DFT results

Q: What does r2SCANh give for Zn₂Sn₃O₈ in C2/m?
A: The static k value is 9.4.

Q: What does r²SCAN give for Cs₂HfO₃ in Cmce?
A: The static k value is 9.6.

Task: estimate the GGA-PBEsol result for Ag₃TiF₇ in R3m (+1% [112̄0] uniaxial strain).
Answer: static k value 11.1

Q: What does r2SCAN+rVV10 and HSE06 give for Cs₂MnS₂ in Ibam?
A: The static k value is 7.5.

Q: What does r²SCAN give for SrO₂ in C2/c?
A: The static k value is 8.3.

Task: estimate the r²SCAN result for AgCuZrS₃ in Cmcm.
Answer: static k value 102.0

Q: What does r²SCAN give for RbLaF₄ in Pnma?
A: The static k value is 8.2.

Q: What does GGA-PBEsol give for Au₂CaSnSe₂Te₂ in C2 (remark: doubtful)?
A: The static k value is 17.4.

Task: estimate the GGA-PBEsol result for CsAgPtF₆ in P312.
Answer: static k value 5.6

Q: What does r²SCAN give for PbZnO₂ in Pnma (P = 8 GPa)?
A: The static k value is 25.9.

Q: What does r²SCAN give for Rb3PO4 in Pnma?
A: The static k value is 6.7.

Q: What does r2SCAN+rVV10 and HSE06 give for KGdS₂ in R3̄m?
A: The static k value is 11.1.

Q: What does r2SCAN+U and HSE06 give for CoTi(PO4)2 in P-1?
A: The static k value is 9.8.

Task: estimate the GGA-PBEsol result for Fr₂NaAlF₆ in Fm3̄m.
Answer: static k value 8.6

Q: What does r²SCAN give for LiGaSi in F4̄3m?
A: The static k value is 19.8.

Task: estimate the r2SCAN and r2SCAN+rVV10 result for Mg₄TeSe₂S in P4̄m2.
Answer: static k value 6.8

Q: What does r²SCAN give for CaNbO₂N in Pmc2₁?
A: The static k value is 49.3.

Task: estimate the r2SCAN and r2SCAN+rVV10 result for AgP3Se6 in C2.
Answer: static k value 41.1

Task: estimate the PBEsol+U result for CuV5O12 in C2.
Answer: static k value 14.6

Task: estimate the GGA-PBEsol result for B2CSe in I-42d (remark: doubtful).
Answer: static k value 10.4

Task: estimate the r²SCAN result for Mg₂AgInSe₄ in I4̄2m (P = 1 GPa).
Answer: static k value 8.0

Task: estimate the r²SCAN result for In2Ge2O7 in Fd-3m.
Answer: static k value 19.8

Q: What does r²SCAN give for Sm₂OS₂ in P2₁/c?
A: The static k value is 16.6.

Task: estimate the r²SCAN result for BaSi(PO₄)₂ in C2/m.
Answer: static k value 8.0

Task: estimate the r²SCAN result for CsKPbF₆ in P3m1 (-3% biaxial strain parallel to (0001), zero out-of-plane strain).
Answer: static k value 9.0

Q: What does GGA-PBEsol give for Li2TlAsI6 in R-3 (-1% uniaxial strain along [0001])?
A: The static k value is 17.1.

Task: estimate the r²SCAN result for BeCdZn₂Te₄ in R3m.
Answer: static k value 10.2

Task: estimate the r2SCAN+U+rVV10 and HSE06 result for Cs3MnCl5 in I4/mcm.
Answer: static k value 6.0

Task: estimate the r²SCAN result for zinc blende CaSe.
Answer: static k value 6.0
When CaSe (Fm-3m) is measured, the static permittivity is 7.8.

Q: What does r²SCAN give for LaPO₄ in I4₁/a?
A: The static k value is 15.9.
In experiments on LaPO4 (P21/c), the static permittivity is 11.1 (ceramic, microwave frequency).

Task: estimate the PBEsol+U result for Cu₃O₂(BO₃) in P2₁/c.
Answer: static k value 13.7

Q: What does GGA-PBEsol give for MgCd4SeTe4 in Imm2 (remark: doubtful)?
A: The static k value is 10.9.